Computed values

formula, symmetry, case, method, average Poisson strain [%]
Hf6NiGa2, P-62m, -0.5% uniaxial strain along [0001], r2SCAN, 0.119
Pd5Ru, P-62m, uniaxial strain ε = -1.5% along [11-20], r2SCAN, 0.544
Ti3S3Se2Te, R3, uniaxial strain ε = +2.4% along [0001], r2SCAN+D3(BJ), -0.131